First-principles data

Task: estimate the r2SCAN+U result for the cadmium plutonium oxide Cd3PuO6 (P-1, no. 2).
Answer: volume 14.6 Å³/atom

Q: What does DFT (PBEsol) give for ordered Ba0.5Sr0.5Te (P4/mmm, no. 123)?
A: The volume is 39.1 Å³/atom.

Task: estimate the r2SCAN meta-GGA result for Pd3Be (Cmcm).
Answer: volume 13.1 Å³/atom

Q: What does MS0 give for GaAl2Sb3 (I-4m2)?
A: The volume is 29.5 Å³/atom.